Computed values

* cubic lead(II) zirconate: PBEsol unit cell volume (Z = 1) 71.47 Å³, volume per atom 14.29 Å³
* Ba2CdWO6 in I4/m: PBEsol unit cell volume (20 atoms) 288.5 Å³
* dicalcium hexaborate in P21/c: r2SCAN unit cell volume 738.7 Å³, number of atoms in the cell 76
* AgCuCl2 in P3m1: r²SCAN+rVV10 unit cell volume (4 atoms) 80.92 Å³, volume per atom 20.23 Å³
* Ga2InN3 in P3m1: PBE unit cell volume 80.05 Å³, number of formula units Z 1
* HfTa3Co2 in Fmm2: r2SCAN unit cell volume 378.2 Å³, number of atoms in the cell 24
* CaDyScO4 in Pnma: r2SCAN unit cell volume (Z = 4) 355.0 Å³
* Cs2Pt3Te2O12 in P-1: r2SCAN unit cell volume 357.6 Å³, number of formula units Z 1, volume per atom 18.82 Å³